CoSn (space group P63/mmc) / WC (remark: other calculations of this phase find no net moment) / magnetic moment: 0.77 μB/formula unit
KCr3Se3 (space group P63/m) / r2SCAN / total magnetic moment per formula unit: 0.00 μB
Fe2Mo3O8 (space group R3m) / r2SCAN+U / net moment per formula unit: 0.00 μB
BaSi2O2N2 (space group Cmc21) / PBE / total spin moment: 0.00 μB per formula unit
Ag3S (space group P-31m) / r2SCAN+rVV10 / magnetic moment: 0.00 μB/formula unit
ErNiAl2 (space group Cmcm) / r2SCAN (remark: 4f moments left out) / net moment per formula unit: 0.00 μB
Cu3CdO4 (space group Pm-3n) / r2SCAN+U / total magnetic moment per formula unit: 0.00 Bohr magnetons
MnAu3 (space group I4/mmm) / r2SCAN (remark: not the ground state) / M_tot: 4.59 μB per formula unit
Ta3Nb2CrC6 (space group P3m1) / LDA (remark: another spin order may be lower) / total spin moment per formula unit: 1.49 μB
SrMn4O8 (space group C2/m) / r2SCAN+U / magnetic moment: 14.00 μB per formula unit
CoCu4In (space group F-43m) / mBEEF (remark: doubtful: the cells may be in different spin or electronic states, so their differences needn't come from the stated change; another spin order may be lower) / magnetic moment per formula unit: 1.74 μB
LiTlMgZnS4 (space group I-4) / r2SCAN+rVV10 / M_tot: 0.00 μB per formula unit
Cu5O2(AsO4)2 (space group P-1) / r2SCAN / total magnetic moment per formula unit: 0.00 Bohr magnetons
MgZrCu (space group I4mm) / r2SCAN / magnetic moment per formula unit: 0.8 μB
Pd6VSe2S6 (space group R3) / r2SCAN (remark: the magnetic order is undecided) / total spin moment per formula unit: 1.00 μB
MnIn2 (space group P4/mmm) / r2SCAN+SOC (remark: other calculations of this phase find no net moment) / total magnetic moment per formula unit: 3.42 μB
CaCu3Ge4O12 (space group Im-3) / PBE / net magnetic moment: 3.0 μB per formula unit
Ca5Al2Si3O14 (space group P1) / r2SCAN / total magnetic moment: 0.00 μB/formula unit
pyrite-type palladium diarsenide / r2SCAN / total magnetic moment per formula unit: 0.00 μB
SrLa2Te4 (space group I-42d) / HSE06 / magnetic moment: 0.00 μB per formula unit
Li2MgTi4Pt4In4 (space group P-42m) / r2SCAN / magnetic moment: 0.00 μB per formula unit
CsTmO2 (space group R-3m) / LDA+U+SOC (remark: other calculations of this phase find no net moment) / total magnetic moment: 1.78 μB/formula unit
InGaS3 (space group P61) / r2SCAN+rVV10 / net magnetic moment: 0.00 μB/formula unit
BaSiO3 (space group R-3m) / r2SCAN / total magnetic moment per formula unit: 0.00 μB